## CoGe(BO$_3$)$_2$ (R$\bar{3}$), 300 K
r2SCAN+U results
cubic force at classical thermal amplitudes (% of harmonic): 12
four-phonon percentage of the total scattering rate of heat-carrying phonons: 4
percentage contribution of tunneling to thermal conductivity: 1

## YPS (Pnma), 600 K
r2SCAN results
cubic force at classical thermal amplitudes (% of harmonic): 24
four-phonon percentage of the total scattering rate of heat-carrying phonons: 9
percentage contribution of tunneling to thermal conductivity: 9